First-principles data

## LiInSnSe4 (I-4)
r2SCAN+rVV10 results
density: 4.73 g cm⁻³
formation energy with respect to competing phases: 29 meV per atom
cohesive energy: 3.38 eV per atom

## YSiF (Cmcm)
DFT (r2SCAN) results
density: 4.55 g cm⁻³
cohesive energy: 5.55 eV per atom
total DOS at the Fermi energy: 0.152 per eV per atom

## CrPt4Cu3 (I4/mmm)
DFT (r2SCAN) results
magnetization: 0.34 T
spin polarisation P(EF): 17 %

## AgBSe2 (Cc)
DFT (r2SCAN) results
mean Bader charge on silver atoms: 0.37 e
mean Bader charge on boron atoms: 0.94 e
mean Bader charge on selenium atoms: -0.65 e

## SrSc(PO4)2 (C2/m)
DFT (r2SCAN) results
Sc 3d PDOS per atom integrated over occupied states: 1.1
occupied Sc 3d band center relative to the Fermi level: -3.33 eV
P 3p PDOS per atom integrated over occupied states: 1.0
occupied P 3p band center relative to the Fermi level: -4.71 eV
O 2p PDOS per atom integrated over occupied states: 5.0
occupied O 2p band center relative to the Fermi level: -2.51 eV

## CaMg2Bi2 (P-3m1), La on Ca's site, in the growth that favours it most
r2SCAN+rVV10 with HSE06 band edges results
remark: further charges may be stable
defect formation energy of the +1 charge state for EF at the valence band edge: -0.57 eV

## CuMgPu2O8 (Cmmm)
r2SCAN+U results
largest sphere-integrated spin magnetisation: 1.95 Bohr magnetons

## Pt3TeSe5 (Cm)
HSE06+D3(BJ) results
D(E) averaged from about 0.4 eV below to about 0.4 eV above EF: 0.161 states/eV per atom

## Ta5Pt (Cmmm)
DFT-PBEsol results
remark: without LO-TO splitting
ω_max(Γ): 188 cm^-1

## Th6C3N2H (C2/m)
DFT (r2SCAN) results
wavelength of the dip in reflectivity: 400 nm
R_min at the reflectivity dip: 29 %

## CeAuIn (P-62m)
DFT (r2SCAN) results
optical dielectric constant (real part, 633 nm): -4.5
imaginary part of the dielectric function at 633 nm: 23

## Mg2PdIn5 (Cmcm)
DFT (r2SCAN) results
bare plasma frequency ωpl: 5.80 eV
RMS Fermi velocity: 9.26 ×10⁵ m/s
ρλ: 14.5 ×10⁻¹⁶ Ω m²
min. plasma freq.: 4.18 eV
largest principal value of ωp: 7.36 eV
ρ × λ (best axis): 9.45 ×10⁻¹⁶ Ω m²

## Sc3RuRh2Ge3 (Amm2)
DFT (r2SCAN) results
color coordinate L*: 72
a*: 3
b*: -4
metric chroma C*ab: 5

## Bi8Te9 (R-3m), electrons
HSE06 + SOC results
Seebeck coefficient S at T = 900 K and doping concentration 1e+18 cm⁻³: -41 uV/K
Seebeck coefficient S at T = 900 K and doping concentration 1e+19 cm⁻³: -43 uV/K
Seebeck coefficient S at T = 900 K and doping concentration 1e+20 cm⁻³: -65 uV/K

## MnHgSe2 (R-3m)
DFT-PBEsol results
average volume per atom: 21.5 Å3/atom

## Mg2PbF6 (P-31m)
DFT (r2SCAN) results
remark: doubtful
reciprocal of the direction-averaged inverse hole effective mass: 1.241 m₀

## BaNb4O11 (P6322), positive charge carriers (holes)
r2SCAN + SOC results
peak relaxation-time-normalized power factor at 300 K: 15 ×10¹⁰ W/(m K² s)
peak relaxation-time-normalized power factor at 600 K: 23 ×10¹⁰ W/(m K² s)
peak relaxation-time-normalized power factor at 900 K: 23 ×10¹⁰ W/(m K² s)

## LiLa2AgO2S2 (P-4m2)
DFT (r2SCAN) results
O 2p PDOS per atom integrated over occupied states: 4.7
occupied O 2p band center relative to the valence band maximum: -2.72 eV
S 3p PDOS per atom integrated over occupied states: 5.0
occupied S 3p band center relative to the valence band maximum: -2.27 eV

## ferroelectric orthorhombic HfO2, silicon-vacancy pair (Si_Hf–Vac_O)
DFT (r2SCAN) results
pair binding energy (> 0 is attractive) for Si_Hf′′ + Vac_O′′ -> (Si_Hf–Vac_O)′′′′: 1.41 eV

## Zn2GeSiN4 (I-4)
DFT (r2SCAN) results
E_hull: 9 meV per atom
cohesive energy: 4.47 eV per atom
density: 5.55 g cm⁻³

## BaPtAs (P-6m2)
DFT-PBEsol results
average volume per atom: 25.2 Å3/atom

## MgCd2ZnTe4 (P3m1)
mTASK results
average electron effective mass: 0.20 m₀

## MgCdPbZnSe4 (I-4)
hybrid DFT (HSE06) results
highest Γ-point phonon frequency of the simulation cell: 260.9 cm^-1
E_mix (ref. Mg2PbZnSe4 and Cd2PbZnSe4, both I-42m): 0.199 meV per atom

## Tm5Mg24 (I-43m)
DFT (r2SCAN) results
mean Tm Bader volume: 24.9 Å^3
mean Mg Bader volume: 20.2 Å^3